{"formula": "cubic AlMn2Mo", "sg": "Fm-3m, no. 225", "case": "-1.5% (001) biaxial strain", "xc": "r2SCAN meta-GGA", "remark": "doubtful", "lowest zone-centre optic mode frequency (negative when imaginary) [cm-1]": 171.4}
{"formula": "orthorhombic InAg3Sc", "sg": "Cmcm, no. 63", "xc": "r2SCAN meta-GGA", "compression modulus [GPa]": 96}
{"formula": "tetragonal GaMn2Ge", "sg": "I4mm, no. 107", "xc": "r2SCAN meta-GGA", "magnetization allowing for noncollinear spins [T]": 0.00, "energy of the FM state above the lowest magnetic order (collinear or noncollinear) [meV per magnetic atom]": 214}
{"formula": "K2CuH3", "sg": "Cmce", "xc": "r2SCAN meta-GGA", "ΔE_hull [meV/atom]": 5, "atomisation energy per atom [eV/atom]": 2.32, "mass density [g/cm3]": 2.39}